Calculations on W2AlC in P63/mmc, No. 194 (same cell size and shape as Ti2AlC) with DFT-PBEsol yield a DOS within ~0.2 eV of E_F of 0.625 states/eV per atom. Calculations on Nb2PdNiZn2In2 in P-4m2, No. 115 with vdW-DF-cx yield a DOS within ~0.2 eV of E_F of 0.832 states/eV per atom. Calculations on TiNb2Mo4Al in R-3m with SCAN+rVV10 yield a DOS within ~0.2 eV of E_F of 0.894 states/eV per atom. Calculations on a (11-20) slab of HfWN in P3m1, No. 156 (6.2-Å-thick slab) with MS1 yield a DOS within ~0.2 eV of E_F of 0.514 states/eV per atom.